First-principles data

DFT-PBEsol predicts that Nb4S8V (P63/mmc, No. 194) has a unit cell volume of 450.0 Å³, a number of formula units Z of 2 and a volume per atom of 17.31 Å³.

OFR2 gives Sc3Au2Ga (P4/mmm) a unit cell volume of 112.8 Å³ and a number of atoms in the cell of 6.

DFT-PBE gives C6Ta5 (P63/mcm, No. 193) a unit cell volume of 263.5 Å³ and a number of atoms in the cell of 22.

DFT-PBEsol gives V13Co3 (P4/mmm) a volume of the conventional unit cell (Z = 1) of 195.5 Å³ and a volume per atom of 12.22 Å³.

DFT (LDA) predicts that Cd2MgSe2Te (Imm2, No. 44) has a volume of the unit cell of 346.8 Å³ and a number of formula units Z of 2.

DFT-r2SCAN predicts that ZrNi2Cu3 (P6/mmm) has a cell volume of 78.50 Å³ and a number of formula units Z of 1.

DFT-PBEsol predicts that CaSnS2 (P4/mmm) has a unit cell volume (4 atoms) of 92.52 Å³.

DFT-PBEsol predicts that Mo2NiPt (P4/mmm, No. 123) has a unit-cell volume of 55.47 Å³, a number of formula units Z of 1 and a volume per atom of 13.87 Å³.

SevenNet-0 (machine-learned potential) gives AuScO3 (C2/c) a unit-cell volume (Z = 4) of 265.1 Å³.

DFT-HSE06 predicts that SiTeY2 (P4/mmm, No. 123) has a cell volume V of 107.9 Å³ and a number of atoms in the cell of 4.

PET-OMat-S (machine-learned potential) predicts that La3RuSn (Fmmm, No. 69) has a unit-cell volume of 1144 Å³ and a number of formula units Z of 8.

DFT-r2SCAN gives BiP (P63mc, No. 186) a cell volume (Z = 2) of 126.5 Å³ and a volume per atom of 31.62 Å³.

DFT-PBEsol gives Ga3BP3Sb (P3m1) a volume of the unit cell (Z = 1) of 157.1 Å³ and a volume per atom of 19.63 Å³.

PET-OMat-S (machine-learned potential) gives MnNi2 (I4/mmm, No. 139) a volume of the conventional unit cell of 70.00 Å³, a number of formula units Z of 2 and a volume per atom of 11.67 Å³.

DFT-PBE gives Ge2Ho2Ni15 (R-3m, No. 166) a unit cell volume (hexagonal axes) of 729.6 Å³ and a number of atoms in the cell of 57.

r2SCAN+rVV10 predicts that Ga2I4Sr (I4/mmm, No. 139) has a cell volume V (Z = 2) of 551.7 Å³ and a volume per atom of 39.41 Å³.

DFT-PBE predicts that Ta2NbGe6 (C222) has a cell volume V (18 atoms) of 295.1 Å³ and a volume per atom of 16.40 Å³.

DFT-r2SCAN predicts that NiO8Sn6 (Fm-3m, No. 225) has a unit cell volume (Z = 4) of 907.2 Å³ and a volume per atom of 15.12 Å³.

r2SCAN+rVV10 predicts that CoNSr (Cmcm, No. 63) has a cell volume V of 221.8 Å³, a number of atoms in the cell of 12 and a volume per atom of 18.48 Å³.

AM05 predicts that CdSe2Zn (R3m, No. 160) has a unit cell volume (hexagonal axes) of 310.5 Å³ and a number of formula units Z of 3.

DFT-r2SCAN predicts that NiRh2Pt (P4mm) has a cell volume V (4 atoms) of 53.68 Å³ and a volume per atom of 13.42 Å³.

PET-MAD-S 1.6 (machine-learned potential) gives Ti4Zr (I4/m, No. 87) a unit cell volume of 189.0 Å³ and a number of atoms in the cell of 10.

B3LYP gives pyrite-type P2Si a unit cell volume of 193.7 Å³ and a number of atoms in the cell of 12.

HSE06+D3(BJ) gives Br4VZn (C2/m, No. 12) (remark: not the ground state) a unit cell volume of 292.7 Å³ and a number of formula units Z of 2.